Simulation summary

| formula | symmetry | theory | orientationally averaged effective hole mass (harmonic average) [m₀] |
|---|---|---|---|
| Ag4TeO4S | P213, no. 198 | r2SCAN | 3.359 |